Formula  Symmetry  Theory  Width of the hyperbolic frequency range [eV]  Mean imaginary dielectric constant ε₂ due to interband transitions at wavelengths of 800 to 2500 nm
Ni<sub>5</sub>Zn<sub>2</sub>GeB<sub>2</sub>  P4/mbm, tetragonal  r²SCAN  0.00  41
Ca2Pd3As3  Immm  r²SCAN  0.00  24
Sc<sub>5</sub>NiGa<sub>2</sub>  Pbam, orthorhombic  r²SCAN  0.00  39
ScAgGa2  P4/mmm  r²SCAN  0.00  27
SrAg<sub>2</sub>Zn<sub>2</sub>  I4/mmm, tetragonal  r²SCAN  0.00  35
NiGa<sub>3</sub>  Cmcm, orthorhombic  r²SCAN  0.00  47
LaNi<sub>5</sub>Ge<sub>2</sub>  Immm, orthorhombic  r²SCAN  0.00  45
NiZn8  I4/mmm  r²SCAN  0.00  44
Ba2Zn5Ga3  P-4m2  r²SCAN  0.00  35
Ba<sub>2</sub>In<sub>17</sub>  R-3m, rhombohedral  r²SCAN  0.00  90
CaCu<sub>2</sub>Ga<sub>2</sub>  P4/nmm, tetragonal  r²SCAN  0.00  36
SrRhAgP  P4/nmm  r²SCAN  0.00  30
Ca<sub>2</sub>Ag<sub>4</sub>GaAl<sub>3</sub>  P-4m2, tetragonal  r²SCAN  0.00  33
Ca<sub>2</sub>Ni<sub>4</sub>GeSb<sub>3</sub>  P-4m2, tetragonal  r²SCAN  0.00  26
ZnIn<sub>2</sub>Bi  R3m, rhombohedral  r²SCAN+rVV10  0.00  71
Sn<sub>3</sub>Te  P4/mmm, tetragonal  r²SCAN+rVV10  0.00  47
Sr<sub>3</sub>AgAu<sub>2</sub>  Cmmm, orthorhombic  r²SCAN  0.00  4.8
Sc3AuGa2  P4/mmm  r²SCAN  0.00  37
Mg<sub>4</sub>PdAl  I422, tetragonal  r²SCAN  0.00  58
TaRu<sub>3</sub>  P-6m2, hexagonal  r²SCAN  0.00  66
ZrTa<sub>5</sub>Nb<sub>6</sub>  Immm, orthorhombic  r²SCAN  0.00  21
ZnAlB  P3m1  r²SCAN  0.00  66
BaYMg6  P-6m2  r²SCAN  0.00  46
LuPtAl  Pnma, orthorhombic  r²SCAN  0.00  37
CaLa<sub>3</sub>Pd<sub>12</sub>  P4/mmm, tetragonal  r²SCAN  0.00  4.0
Y<sub>2</sub>Cu<sub>6</sub>Al  P-3m1, trigonal  r²SCAN  0.00  54
AuGaBi<sub>3</sub>  Ima2, orthorhombic  r²SCAN+rVV10  0.00  69
Mg<sub>12</sub>PtIn<sub>3</sub>  P4/mmm, tetragonal  r²SCAN  0.00  56
YRu<sub>2</sub>AlC  Cmcm, orthorhombic  r²SCAN  0.00  34
HfPdAs<sub>2</sub>  P4/nmm, tetragonal  r²SCAN  0.00  37
LaRhZnIn<sub>3</sub>  Pmma, orthorhombic  r²SCAN  0.00  23
Ca<sub>3</sub>Pd<sub>2</sub>In<sub>3</sub>  P-62m, hexagonal  r²SCAN  0.00  45